DFT results

HSE06 run on GaSF, two-dimensional structure finished: valence band maximum below the vacuum level = 9.34 eV
r2SCAN run on tetragonal FeZn2 (I4_1/amd) finished: shortest Fe–Fe bond length = 2.58 Å, Fe–Zn nearest-neighbor distance = 2.59 Å, shortest Zn–Zn bond length = 2.60 Å
HSE06 run on CaIn2As2 (P63/mmc) finished: calculated lowest direct bandgap = 0.56 eV, calculated band gap with SOC = 0.55 eV
LDA run on tetragonal V3Ru2 (P4/mmm) finished: density of states within about 0.2 eV of the Fermi energy = 1.125 states/eV per atom
r2SCAN run on monoclinic Li3TlIn2O6 (C2/m) finished: occupation n_6s per Tl atom = 0.8, centre of gravity of the occupied Tl 6s states with respect to the top of the valence band = -5.14 eV, occupation n_6p per Tl atom = 0.8, centre of gravity of the occupied Tl 6p states with respect to the top of the valence band = -2.70 eV, occupation n_5s per In atom = 0.6, centre of gravity of the occupied In 5s states with respect to the top of the valence band = -4.32 eV
LDA run on MoRuAl4 (Cmmm), (100) surface, 6.8 Å film finished: density of states within about 0.2 eV of the Fermi energy = 0.781 states/eV per atom
r2SCAN run on orthorhombic Sc9Te2 (Cmc2_1) finished: Sc 3d contribution to N(E_F) in states per eV per Sc atom = 0.74, Te 5s contribution to N(E_F) in states per eV per Te atom = 0.005, Te 5p contribution to N(E_F) in states per eV per Te atom = 0.048
r2SCAN+U run on Cu2Ta3NbO11 (Cc) finished: calculated band gap = 1.95 eV
HSE06 run on K3Ca(PO4)2 (C2/m) finished: calculated lowest direct bandgap = 1.61 eV
r2SCAN+rVV10 run on C13H15NO (P-1) finished: O-site V_zz = -14.2 ×10²¹ V/m², EFG asymmetry (O) = 0.34, O quadrupolar coupling magnitude = 8.80 MHz, position of the highest-frequency peak in the oxygen NQR spectrum = 2.58 MHz, N-site V_zz = -6.37 ×10²¹ V/m², EFG asymmetry (N) = 0.45
HSE06 run on CsKPdTe2 (Imm2) finished: calculated band gap = 1.14 eV
r2SCAN+U shifted to the HSE06 gap run on monoclinic Zn3Fe3(AsO4)4 (P2_1/c) finished: n_∞ = 1.84, electronic dielectric constant = 3.39, real part of the complex refractive index at 589 nm = 1.88, long-wavelength Δn = 0.033, Δn(589 nm) = 0.036, optical absorption edge at 1 μm⁻¹ (direct transitions only) = 3.90 eV
r2SCAN run on Ba0.5Sr1.5SiO4 (Pnma), substitutionally disordered alloy (remark: The cell didn't keep the structure that is given, since the atoms of one kind of site moved 0.33 Å together, so its values are those of a distorted form) finished: mixing enthalpy ΔH_mix = 6.5 meV per atom, regular-solution interaction parameter = 0.122 eV per shared site, crystallographic density D_x = 4.77 g/cc, volume in excess of the Vegard's law prediction = 0.9 %
r2SCAN run on tetragonal Sr2Ir3PtSb4 (P-4m2) finished: total DOS at the Fermi energy calculated with SOC = 0.47 per eV per atom
r2SCAN run on cubic MgRh2Sn (Fm-3m) finished: avg. Bader vol. (Mg) = 5.1 Å³, avg. Bader vol. (Rh) = 20.2 Å³, avg. Bader vol. (Sn) = 16.6 Å³
HSE06 run on trigonal LaNiI (P-3m1) finished: calculated band gap = 0.32 eV